At the r²SCAN level, Cs3Hg6Tl (space group R-3m) shows a spin polarisation of the current, negative for the minority spin of 0.00 %, a lowest plasma frequency of any direction of 1.56 eV, a highest plasma frequency of any direction of 3.16 eV, a resistivity times mean free path of 35.3 10⁻¹⁶ Ω m², a resistivity times mean free path, along the best axis of 18.6 10⁻¹⁶ Ω m² and a resistivity times mean free path, along the worst axis of 64.2 10⁻¹⁶ Ω m².